Ac<sub>2</sub>BiNiO<sub>6</sub> in C2/m, No. 12 was studied in hybrid DFT (HSE06), where its sizes of the largest moments within atomic spheres (Ni) equals 1.62 μB and its sizes of the largest moments within atomic spheres (Bi) equals 0.11 μB.
Within DFT (r2SCAN), Ta<sub>4</sub>Co<sub>3</sub> in P6/mmm, No. 191 is found to have an interband ε2 (0.5 eV) of 115, an interband ε2 (0.75 eV) of 69, an interband ε2 (1 eV) of 53, an interband ε2 (1.25 eV) of 45, an interband ε2 (1.5 eV) of 35 and an interband ε2 (2 eV) of 28.
Within r2SCAN+rVV10, MgAl<sub>2</sub>Br<sub>8</sub> in C2/c, No. 15 is found to have a field gradient Vzz (Mg) of -0.35 ×10²¹ V/m², a field gradient's asymmetry (Mg) of 0.11, a quadrupole coupling size (Mg) of 1.66 MHz, a highest NQR line (Mg) of 0.498 MHz, a field gradient Vzz (Al) of -1.45 ×10²¹ V/m² and a field gradient's asymmetry (Al) of 0.34.
Within Stillinger-Weber (force field), HgZn<sub>4</sub>Te<sub>5</sub> in I-4m2, No. 119 (under 6 GPa pressure) is found to have a lowest optical phonon at the zone centre (negative if imaginary) of 44.09 cm⁻¹.
A neutral vacant oxygen site (Va<sub>O</sub>) in VSb<sub>2</sub>O<sub>5</sub> in Pnma, No. 62 (O-rich growth conditions, 4c site at fractional coordinates (0.16, 0.25, 0.79)) was studied in r2SCAN+U, where its formation energy equals 3.88 eV.
BaCdGe in P6<sub>3</sub>/mmc, No. 194 was studied in r2SCAN + SOC (remark: The undoped crystal's own electrons and holes change the coefficient by 10 μV/K or more up to 10²⁰ per cm³ at 300 K, up to 10²⁰ at 600 K and up to 10²⁰ at 900 K, and the second set's often at heavier doping and lower temperature too. Those values, of which some even have their sign reversed, hang on the overlap, and on giving electrons and holes the same relaxation time. r2SCAN can close a real gap. HSE06 gives these bands no gap), where its undoped carriers of each sign (300 K) equals 1.2e+20 per cm³, its undoped carriers of each sign (600 K) equals 1.5e+20 per cm³ and its undoped carriers of each sign (900 K) equals 2.1e+20 per cm³.
Within DFT (r2SCAN), LuPdSn in P-62m, No. 189 is found to have an electrons per atom (filled shells, Sn 5s) of 1.3, a band centre from the Fermi level (filled shells, Sn 5s) of -7.91 eV, an electrons per atom (filled shells, Sn 5p) of 2.9 and a band centre from the Fermi level (filled shells, Sn 5p) of -3.03 eV.
Within r2SCAN+rVV10, InCrSe<sub>3</sub> in Pnma, No. 62 (T = 600 K) is found to have a frequency below which heat is carried in 100 nm grains (50%) of 48 cm-1 and a frequency below which heat is carried in 100 nm grains (90%) of 90 cm-1.
Within DFT (r2SCAN), Ti6PdGe in Pm-3 is found to have an electrons per atom (filled shells, Ti 3d) of 3.0, a band centre from the Fermi level (filled shells, Ti 3d) of -1.18 eV, an electrons per atom (filled shells, Pd 4d) of 9.1, a band centre from the Fermi level (filled shells, Pd 4d) of -3.89 eV, an electrons per atom (filled shells, Ge 4s) of 1.4 and a band centre from the Fermi level (filled shells, Ge 4s) of -9.29 eV.
Ta<sub>2</sub>W<sub>3</sub>(101) in P4/mmm, No. 123 (12.5 Å thick film) was studied in EAM (force field), where its surface energy equals 2.77 J/m2.
Within DFT (r2SCAN), Li<sub>2</sub>PdH<sub>2</sub> in I4/mmm, No. 139 is found to have a bulk modulus of 48 GPa.
A 2D form of WMoS<sub>2</sub>Se<sub>2</sub> was studied in hybrid DFT (HSE06) (remark: doubtful), where its electron affinity equals 4.11 eV.
CrPt6Sb in P4/mmm was studied in DFT (r2SCAN), where its states at Fermi level with spin-orbit coupling equals 0.92 per eV per atom.
Within hybrid DFT (HSE06), Sc6Sn2O in Fm-3m is found to have a density of states within about 0.2 eV of the Fermi level of 0.862 states/eV per atom.
LaAu<sub>4</sub>Ga in Cmcm, No. 63 was studied in DFT (r2SCAN), where its permittivity at 633 nm (ε1) equals -11 and its permittivity at 633 nm (ε2) equals 15.
Within DFT (r2SCAN), Ca<sub>2</sub>MgAg<sub>4</sub>Al<sub>3</sub> in P-4m2, No. 115 is found to have a nearest neighbours (Ag–Al) of 2.54 Å, a nearest neighbours (Mg–Ag) of 2.70 Å and a nearest neighbours (Ca–Al) of 3.36 Å.